DFT results

InCuTe2 (I-42d, No. 122); PBEsol; volume of the conventional unit cell (Z = 4) 473.7 Å³
LaBaF5 (C2/c, No. 15); PBEsol; cell volume (Z = 4) 452.9 Å³; volume per atom 16.18 Å³
SnHf2 (Cmmm, No. 65); HISS+SOC; unit cell volume 257.9 Å³; number of atoms in the cell 12
AlNaS2 (P-4m2, No. 115); LDA; unit cell volume 87.98 Å³; number of formula units Z 1
Ta5NbC6 (P-6); PBE; unit-cell volume 147.1 Å³; number of formula units Z 1
CaZn2Ge2 (I4/mmm); r2SCAN+rVV10; cell volume V (10 atoms) 189.2 Å³; volume per atom 18.92 Å³
SnCuF6 (P-1, No. 2); SevenNet-l3i5 (machine-learned potential); volume of the unit cell 115.1 Å³; number of formula units Z 1
HfCa2O4 (Pmc2_1, No. 26); r2SCAN; volume of the conventional unit cell (Z = 4) 386.1 Å³
AuCuV2 (P4mm, No. 99); r2SCAN; volume of the conventional unit cell (Z = 1) 57.40 Å³
LaMg2PN4 (I-42m); r2SCAN; unit cell volume 196.2 Å³; number of formula units Z 2
HgCu2GeSe3Te (Cm, No. 8); PET-MAD-S 1.6 (machine-learned potential); unit-cell volume (Z = 2) 393.3 Å³
CFN (Pmmn, No. 59); vdW-DF3-opt1; cell volume V 97.29 Å³; number of atoms in the cell 6
HfZrSi2 (P2_1/m, No. 11); PBEsol; volume of the conventional unit cell (8 atoms) 135.8 Å³
WZnO2Cl4 (Cm, No. 8); r2SCAN+D4; conventional cell volume (Z = 2) 356.3 Å³
PbLi2F6 (P321, No. 150); HSEsol; unit cell volume (27 atoms) 315.9 Å³
GaInAsSb (P3m1, No. 156); PET-OMat-S (machine-learned potential); cell volume (8 atoms) 240.1 Å³